First-principles data

| formula | symmetry | theory | result |
|---|---|---|---|
| Sr3GeO5 | Pa-3, cubic | r2SCAN+rVV10 | unit cell volume (72 atoms) 1093 Å³; volume per atom 15.18 Å³ |
| GaInCu2O4 | P-3m1, trigonal | DFT-PBEsol | cell volume 97.71 Å³; number of atoms in the cell 8 |
| Ga4NiDy | Cmcm, orthorhombic | DFT-r2SCAN | conventional cell volume (Z = 4) 400.6 Å³ |
| Ga2Al2N2AsP | P2 | DFT-PBE | unit cell volume 128.2 Å³; number of atoms in the cell 8 |
| Cu3Ni3Cd2 | Pmmm | DFT-r2SCAN | unit cell volume (Z = 1) 103.4 Å³ |
| Pt2Rh5CoV4 | C2/m, monoclinic | DFT-r2SCAN | unit-cell volume (24 atoms) 322.6 Å³ |
| Li2AgSn | F-43m | WC | cell volume V 275.8 Å³; number of atoms in the cell 16 |
| Ga2In2N3As | Cm, monoclinic | DFT-PBEsol | unit cell volume (Z = 2) 254.2 Å³ |
| Al2Co | Cmmm, orthorhombic | MACE-MPA-0 (machine-learned potential) | conventional cell volume 154.2 Å³; number of formula units Z 4 |
| zinc-blende GeC | F-43m | DFT (LDA) | unit cell volume (Z = 4) 93.75 Å³ |
| Cu2GeTe3 | Imm2, orthorhombic | DFT-r2SCAN | unit cell volume 321.7 Å³; number of formula units Z 2; volume per atom 26.81 Å³ |
| Ga2InBN4 | Cm, monoclinic | MACE-MPA-0 (machine-learned potential) | unit cell volume 176.1 Å³; number of atoms in the cell 16; volume per atom 11.01 Å³ |